Calculated properties

Formula; Space group; System; Method; Remark; Result; observed
ScAgGa; Imm2; -; DFT (r2SCAN); -; "E_above_hull 0.0 meV atom⁻¹; energy of cohesion 3.72 eV per atom; DOS at EF 0.39 per eV per atom; band value of the electronic specific heat coefficient 2.73 mJ/(mol K²); crystal density 6.66 g/cm3"; -
Y11Pt4Al9; Cmmm; -; DFT (r2SCAN); -; "E_above_hull 37 meV atom⁻¹; energy of cohesion 4.98 eV per atom; DOS at EF 0.44 per eV per atom; band value of the electronic specific heat coefficient 24.7 mJ/(mol K²); crystal density 6.11 g/cm3; DFT+SOC formation energy -0.786 eV per atom"; -
NbCrSi; P-62m; -; DFT (r2SCAN); -; "phonon entropy Sph(50 K) 3.0 J/(mol K); phonon entropy Sph(100 K) 16.2 J/(mol K); phonon entropy Sph(200 K) 47.1 J/(mol K); phonon entropy Sph(298 K) 71.4 J/(mol K); phonon entropy Sph(600 K) 120.0 J/(mol K); phonon entropy Sph(1000 K) 157.2 J/(mol K)"; -
SrFe2P2; I4/mmm; -; DFT (r2SCAN); -; "E_above_hull 0.0 meV atom⁻¹; energy of cohesion 4.37 eV per atom; DOS at EF 0.14 per eV per atom; band value of the electronic specific heat coefficient 1.65 mJ/(mol K²); crystal density 4.89 g/cm3"; Sommerfeld coefficient = 11.6 mJ/(mol K²) (heat capacity)
YScInGa; F-43m; -; DFT (r2SCAN); -; "E_above_hull 120 meV atom⁻¹; energy of cohesion 3.90 eV per atom; DOS at EF 0.48 per eV per atom; band value of the electronic specific heat coefficient 4.56 mJ/(mol K²); crystal density 5.84 g/cm3"; -
Mn4CrS8; R-3m; -; DFT (r2SCAN); -; "E_above_hull 48 meV atom⁻¹; energy of cohesion 3.95 eV per atom; DOS at EF 0.31 per eV per atom; band value of the electronic specific heat coefficient 9.5 mJ/(mol K²); crystal density 3.67 g/cm3"; -
Ca2Cu4Al5; Fmmm; -; DFT (r2SCAN); -; "E_above_hull 84 meV atom⁻¹; energy of cohesion 3.69 eV per atom; DOS at EF 0.28 per eV per atom; band value of the electronic specific heat coefficient 7.4 mJ/(mol K²); crystal density 3.99 g/cm3"; -
LaMnIrGe2; I-4m2; -; DFT (r2SCAN); -; "E_above_hull 0.0 meV atom⁻¹; energy of cohesion 5.18 eV per atom; DOS at EF 0.40 per eV per atom; band value of the electronic specific heat coefficient 4.70 mJ/(mol K²); crystal density 9.37 g/cm3; DFT+SOC formation energy -0.770 eV per atom"; -
amorphous Fe69Ni16B15; -; -; DFT (r2SCAN); a learned potential made the glass; "vibrational entropy at 300 K 3.19 k_B per atom; zero-point energy (ZPE) 44.6 meV atom⁻¹"; -
BaSbTeO6; P312; -; DFT (r2SCAN); -; "E_above_hull 130 meV atom⁻¹; energy of cohesion 4.40 eV per atom; DOS at EF 0.32 per eV per atom; band value of the electronic specific heat coefficient 6.84 mJ/(mol K²); crystal density 5.42 g/cm3; DFT+SOC formation energy -1.735 eV per atom"; -
Hf2Re3Fe; R-3m; on the lattice of Hf2Mn3Fe; PBEsol+DMFT; -; Sommerfeld coefficient 19.488 mJ/(mol K²); -
glassy Se87Sn13; -; -; r²SCAN+rVV10; a learned potential made the glass; "vibrational entropy at 300 K 5.33 k_B per atom; zero-point energy (ZPE) 24.0 meV atom⁻¹"; -
Ta2Co3Ga; P63/mmc; -; DFT (r2SCAN); -; "E_above_hull 103 meV atom⁻¹; energy of cohesion 5.70 eV per atom; DOS at EF 0.71 per eV per atom; band value of the electronic specific heat coefficient 10.08 mJ/(mol K²); crystal density 12.4 g/cm3; DFT+SOC formation energy -0.214 eV per atom"; -
Sc2PdAl6; P-3m1; -; DFT (r2SCAN); -; "E_above_hull 94 meV atom⁻¹; energy of cohesion 4.26 eV per atom; DOS at EF 0.46 per eV per atom; band value of the electronic specific heat coefficient 9.72 mJ/(mol K²); crystal density 3.76 g/cm3"; -
HgAl2SiAs4; I-4; temperature: 300; self-consistent phonons (a learned potential corrected by r²SCAN+rVV10, on DFT's structure as the potential relaxed it when warm); -; "vibrational free energy at 300 K from SCPH with an r2SCAN-corrected potential -10.6 meV atom⁻¹; vibrational entropy at 300 K from SCPH with an r2SCAN-corrected machine-learning potential 249.6 J/(mol K); temperature above which the structure is dynamically stable by SCPH with a machine-learning potential corrected to r2SCAN 0.0 K; anharmonicity measure σ^A at 300 K without zero-point motion (SCPH, r2SCAN-corrected potential) 0.19"; -
TiTaW; P3m1; -; DFT (r2SCAN); -; "E_above_hull 42 meV atom⁻¹; energy of cohesion 6.90 eV per atom; DOS at EF 0.96 per eV per atom; band value of the electronic specific heat coefficient 6.78 mJ/(mol K²); crystal density 13.61 g/cm3; DFT+SOC formation energy -0.022 eV per atom"; -
FeAgZn; P4/nmm; -; DFT (r2SCAN); -; "E_above_hull 51 meV atom⁻¹; energy of cohesion 2.98 eV per atom; DOS at EF 0.43 per eV per atom; band value of the electronic specific heat coefficient 3.03 mJ/(mol K²); crystal density 8.88 g/cm3"; -
TiW3O8; P2; -; PBEsol+DMFT; -; Sommerfeld coefficient 14.40 mJ/(mol K²); -
TaCo3; I4/mmm; (100) surface, 5.4 Å film; PBEsol+DMFT; -; Sommerfeld coefficient 47.92 mJ/(mol K²); -
Ba3PdP4; Immm; -; r²SCAN+rVV10; -; "E_above_hull 72 meV atom⁻¹; energy of cohesion 4.23 eV per atom; DOS at EF 0.24 per eV per atom; band value of the electronic specific heat coefficient 4.56 mJ/(mol K²); crystal density 4.89 g/cm3"; -
Mn6OF11; C2; -; r²SCAN+U; -; "phonon entropy Sph(50 K) 32 J/(mol K); phonon entropy Sph(100 K) 126 J/(mol K); phonon entropy Sph(200 K) 315 J/(mol K); phonon entropy Sph(298 K) 463 J/(mol K); phonon entropy Sph(600 K) 754 J/(mol K); phonon entropy Sph(1000 K) 979 J/(mol K)"; -
Sc2MgZrC; P4/mmm; -; DFT (r2SCAN); -; "E_above_hull 43 meV atom⁻¹; energy of cohesion 5.01 eV per atom; DOS at EF 0.63 per eV per atom; band value of the electronic specific heat coefficient 7.40 mJ/(mol K²); crystal density 3.71 g/cm3"; -
La2CoPtGe4; Amm2; (010) surface, 6.4 Å film; PBEsol+DMFT; -; Sommerfeld coefficient 24.576 mJ/(mol K²); -
Co2Se; Cmcm; -; r²SCAN+rVV10; -; "E_above_hull 134 meV atom⁻¹; energy of cohesion 4.30 eV per atom; DOS at EF 0.75 per eV per atom; band value of the electronic specific heat coefficient 5.31 mJ/(mol K²); crystal density 6.97 g/cm3"; -
Sc3Ni2Si3; Cmcm; -; DFT (r2SCAN); -; "heat capacity Cv at 50 K 26.4 J/(mol K); heat capacity Cv at 100 K 90.4 J/(mol K); heat capacity Cv at 200 K 156.0 J/(mol K); heat capacity Cv at 298 K 177.6 J/(mol K); heat capacity Cv at 600 K 193.6 J/(mol K); heat capacity Cv at 1000 K 197.6 J/(mol K)"; -
HfTiCuAu; P4mm; -; DFT (r2SCAN); -; "E_above_hull 42 meV atom⁻¹; energy of cohesion 4.93 eV per atom; DOS at EF 0.54 per eV per atom; band value of the electronic specific heat coefficient 5.12 mJ/(mol K²); crystal density 12.09 g/cm3; DFT+SOC formation energy -0.360 eV per atom"; -
Zr2Si2TeSe; P4mm; -; DFT (r2SCAN); -; "E_above_hull 9 meV atom⁻¹; energy of cohesion 5.29 eV per atom; DOS at EF 0.15 per eV per atom; band value of the electronic specific heat coefficient 2.10 mJ/(mol K²); crystal density 5.85 g/cm3; DFT+SOC formation energy -1.040 eV per atom"; -
Ba2Ag3AuBi4; P-4m2; -; r²SCAN+rVV10; -; "E_above_hull 40 meV atom⁻¹; energy of cohesion 3.28 eV per atom; DOS at EF 0.34 per eV per atom; band value of the electronic specific heat coefficient 8.0 mJ/(mol K²); crystal density 9.43 g/cm3; DFT+SOC formation energy -0.463 eV per atom"; -
EuThAs2; R-3m; -; r²SCAN+rVV10; -; "E_above_hull 0.0 meV atom⁻¹; energy of cohesion 5.37 eV per atom; DOS at EF 0.66 per eV per atom; band value of the electronic specific heat coefficient 6.24 mJ/(mol K²); crystal density 7.99 g/cm3; DFT+SOC formation energy -1.665 eV per atom"; -
LiMn3S4F2; P-3m1; -; r²SCAN+rVV10; -; "E_above_hull 176 meV atom⁻¹; energy of cohesion 4.09 eV per atom; DOS at EF 0.23 per eV per atom; band value of the electronic specific heat coefficient 5.4 mJ/(mol K²); crystal density 3.55 g/cm3"; -
Sc(TeO3)F; Pnna; -; DFT (r2SCAN); -; "phonon entropy Sph(50 K) 9.6 J/(mol K); phonon entropy Sph(100 K) 35.4 J/(mol K); phonon entropy Sph(200 K) 87.6 J/(mol K); phonon entropy Sph(298 K) 130.2 J/(mol K); phonon entropy Sph(600 K) 221.4 J/(mol K); phonon entropy Sph(1000 K) 294.6 J/(mol K)"; -
La3ZnIn3; C2/m; -; DFT (r2SCAN); -; "E_above_hull 31 meV atom⁻¹; energy of cohesion 3.53 eV per atom; DOS at EF 0.56 per eV per atom; band value of the electronic specific heat coefficient 9.31 mJ/(mol K²); crystal density 6.59 g/cm3"; -